Calculated properties

formula & space group & system & theory & remark & result & experiment \\
\hline
Ni2Ge & P63/mmc & -0.5% biaxial strain in the (11-20) plane & HSE06 & - & near-Fermi-level density of states (DOS, window half-width ≈ 0.2 eV) 0.414 states/eV per atom; strain energy Es 0.443 meV per atom; average in-plane stress (tensile positive) -1.157 GPa & - \\
(001) CuAu-ordered AlGaN2 surface & - & terminated by half a plane of Ga over N, from the bulk band edges & r2SCAN & - & surface EA 1.50 eV & - \\
Pt2BaP3 & P21/c & - & r2SCAN & - & phonon free energy Fph(50 K) 40 meV per atom; phonon free energy Fph(100 K) 35 meV per atom; phonon free energy Fph(200 K) 16 meV per atom; phonon free energy Fph(298 K) -13 meV per atom; phonon free energy Fph(600 K) -142 meV per atom; phonon free energy Fph(1000 K) -371 meV per atom & - \\
Mo3Sc2Si4 & Pnma & positive charge carriers (holes) & r²SCAN with spin–orbit coupling & The undoped crystal's own electrons and holes change the coefficient by 10 μV/K or more up to 10²¹ per cm³ at 300 K, up to 10²¹ at 600 K and up to 10²¹ at 900 K, and the second set's often at heavier doping and lower temperature too. Those values, of which some even have their sign reversed, hang on the overlap, and on giving electrons and holes the same relaxation time. HSE06 gives these bands no gap & maximum power factor per unit relaxation time (PF/τ) at 300 K 8.5 ×10¹⁰ W/(m K² s); maximum power factor per unit relaxation time (PF/τ) at 600 K 4.4 ×10¹⁰ W/(m K² s); maximum power factor per unit relaxation time (PF/τ) at 900 K 0.75 ×10¹⁰ W/(m K² s) & - \\
Al4Pt13Y6 & Im-3m & - & r2SCAN & - & centroid of the Y-projected phonon DOS 139 cm^-1; centroid of the Pt-projected phonon DOS 109 cm^-1; centroid of the Al-projected phonon DOS 285 cm^-1 & - \\
Fe6CdAg4Cs2F26 & R-3m & - & r2SCAN & - & ΔEf -2.37 eV atom⁻¹ & - \\
CeCaLi2Te4 & P2/m & - & r2SCAN & - & r2SCAN band gap without spin-orbit coupling 0.54 eV & - \\
Zn3Cu2 & Fdd2 & - & r2SCAN & - & electric field gradient Vzz at Cu -1.69 ×10²¹ V/m²; Cu quadrupolar asymmetry parameter ηQ 0.26; magnitude of the Cu quadrupole coupling constant 9.01 MHz; highest zero-field quadrupole resonance frequency of the Cu nuclei 4.56 MHz & - \\
TaTi3C & C2/m & - & r²SCAN+DMFT at 600 K with a fixed double counting, paramagnetic & - & energy gap from paramagnetic DMFT 0.0 eV; m*/m_DFT from DMFT 1.13; Sommerfeld coefficient γ per formula unit from DMFT 14.5 mJ/(mol K²); instantaneous on-site magnetic moment m_inst (DMFT) 1.58 μB; long-time μ_loc (DMFT) 0.15 μB & - \\
ZnPt3Pd & P21/m & - & r2SCAN & - & perceptual lightness L* 84; CIELAB red-green coordinate a* 1; CIE b* 5; C* 5 & - \\
In2CdGeAs4 & I-42m & Cd_In & r²SCAN+rVV10 with HSE06 band edges & - & (-/0) level relative to the valence band maximum 0.02 eV; (-/0) level's depth below the conduction band minimum 0.45 eV & - \\
Y6Bi3Sb2Se & C2/m & - & r²SCAN+rVV10 & - & EF-referenced center of mass of the occupied Sb 5s partial DOS -9.72 eV; per-atom electron population of the occupied Sb(5p) states 3.9; EF-referenced center of mass of the occupied Sb 5p partial DOS -2.84 eV; per-atom electron population of the occupied Se(4p) states 4.7; EF-referenced center of mass of the occupied Se 4p partial DOS -4.72 eV & - \\
rutile-type RuO2 & - & - & r2SCAN & - & percent change in lattice parameter a per 1% change in volume 0.41; axial strain εc (%) at a volume strain of 1% 0.18 & - \\
Sn2Mg5Ba & Immm & - & r2SCAN & - & elastic tensor component C11 79.9 GPa; elastic tensor component C12 15.8 GPa; elastic tensor component C13 20.2 GPa; elastic tensor component C22 85.5 GPa; elastic tensor component C23 15.7 GPa; elastic tensor component C33 87.4 GPa & - \\
27H-SiC & P3m1 & - & r2SCAN & - & elastic tensor component C11 524 GPa; elastic tensor component C12 110 GPa; elastic tensor component C13 51.5 GPa; elastic tensor component C33 575 GPa; elastic tensor component C44 174 GPa; elastic tensor component C14 -6.3 GPa & - \\
(112) Ru6CoSi surface & P4/mmm & - & r2SCAN & - & workfunction 4.95 eV & - \\
Ba2OBr2 & Ibam & - & r²SCAN+rVV10 & - & ∂Eg/∂p -114 meV/GPa; computed hydrostatic deformation potential of the gap (dE_g/dlnV) 3.58 eV; computed aV (lowest direct gap) 3.22 eV; hydrostatic bulk modulus 31.4 GPa & - \\
Al2SrBaGe2 & P-3m1 & - & r2SCAN & - & product of resistivity and electron mean free path along the least favourable axis 36.8 ×10⁻¹⁶ Ω m² & - \\
zircon-type ScPO4 & I41/amd & - & r2SCAN & - & effective mass of electrons in the (001) plane 3.0 m_e; electron effective mass along c 22 m_e & - \\
MoAl2O5 & P63/mmc & - & r2SCAN & - & atomic volume 11.6 Å³ per atom & - \\
W7Ta & Im-3m & Mn at infinite dilution & r2SCAN & it replaces Ta & ΔH_sol at saturation 0.90 eV; ΔV on adding the solute -4.2 Å³ per solute atom; impurity moment μ_imp 2.9 μB & - \\
Ba4NaGe3S10Cl & P63 & - & HSE06 & - & computed bandgap energy 3.02 eV & band gap 3.49 eV \\
In2MgSr & Cmcm & - & r2SCAN & - & reflectance (λ = 450 nm) 62 %; reflectance (λ = 550 nm) 59 %; reflectance (λ = 633 nm) 59 %; reflectance (λ = 650 nm) 60 % & - \\
AuCuCa2 & Amm2 & - & r2SCAN & - & 400–700 nm absorption cross section per volume of a sphere in water in the small-particle limit 34 μm²/μm³; 700–1350 nm absorption cross section per volume of a sphere in water in the small-particle limit 7.1 μm²/μm³ & - \\